DFT results

r2SCAN+rVV10 gives monolayer MoSe2 on a TiN(100) electrode an energy per unit area to separate the interface into unrelaxed slabs of 0.874 J m-2, a monolayer–substrate separation of 2.89 Å, a WF of the contact of 2.81 eV and a sheet-induced vacuum level shift of 1.23 eV. DFT-r2SCAN gives a crystalline WZrC2 gate on a-ZrO2, interfacial oxygen 2 nm⁻² (remark: a learned potential made the glass; this method failed its lab check) a Φm,eff of 4.450 eV.